First-principles data

crystal	space group	functional	result
CaCu3Ru4O12	Im-3	r²SCAN	CIELAB lightness L* 58; CIELAB yellow-blue coordinate b* 3
Al$_3$Zr$_3$Si$_2$	P-62m	r²SCAN	CIELAB lightness L* 78; CIE a* 2; CIELAB yellow-blue coordinate b* 3; C* 4
Sn$_3$InRh$_4$La$_2$	P-4m2	r²SCAN	CIELAB lightness L* 76; CIE a* -1; CIELAB yellow-blue coordinate b* 1; C* 2
tetragonal Zn2SrGeSi	I4mm	r²SCAN	CIELAB lightness L* 76; CIE a* 3; CIELAB yellow-blue coordinate b* -5; C* 6
Ga$_4$Ir$_3$MgSr$_2$	P-4m2	r²SCAN	CIELAB lightness L* 80; CIE a* 2; CIELAB yellow-blue coordinate b* 1; C* 2
Sc$_4$PTeSe$_2$	P2/m	r²SCAN	CIELAB lightness L* 57; CIE a* 4; CIELAB yellow-blue coordinate b* 0.00; C* 4
NiWZr$_2$	P4/mmm	r²SCAN	CIELAB lightness L* 81; CIE a* -1; CIELAB yellow-blue coordinate b* 6; C* 6
CaAgSb	P-62m	r²SCAN	CIELAB lightness L* 75; CIE a* -5; CIELAB yellow-blue coordinate b* -2; C* 6